crystal & space group & method & distance to the convex hull [meV atom⁻¹] & cohesive energy per atom [eV/atom] & density of states at the Fermi level [per eV per atom] & unenhanced Sommerfeld coefficient γ [mJ/(mol K²)] & calculated density [g/cm³] \\
\hline
tetragonal YRh2Al2 & P4/nmm & r²SCAN & 69 & 5.41 & 0.49 & 5.75 & 6.54 \\